DFT results

Ag2Co2In(PO4)3 in C2/c, No. 15, temperature: 300 by Boltzmann equation in PET-OMat, on a structure that the potential relaxed and DFT didn't (remark: without scattering by spins) -> lattice thermal conductivity along b at 300 K by the Boltzmann equation in a learned potential 0.78 W/(m K), lattice thermal conductivity along c at 300 K by the Boltzmann equation in a learned potential 1.24 W/(m K)